Simulation summary

crystal	space group	method	remark	result
CuBa2SbF2	R3m	r2SCAN+rVV10	-	conventional cell volume (hexagonal axes, Z = 3) 437.9 Å³; volume per atom 24.33 Å³
Hf4N2AsS	P-6m2	GGA-PBEsol	-	cell volume V 116.0 Å³; number of formula units Z 1
YTaAl	P4/nmm	r²SCAN	-	cell volume 135.7 Å³; number of formula units Z 2
Mo2ZrN3	R32	MACE-MPA-0 (machine-learned potential)	doubtful: it relaxed to a cell whose proportions differ from the given one's by over 8%	unit cell volume (hexagonal axes) 392.8 Å³; number of atoms in the cell 36